Calculated properties

crystal	space group	theory	volume of the unit cell [Å³]	number of atoms in the cell
Cu2ZnSiSe2S2	P1	r²SCAN+rVV10	153.8	8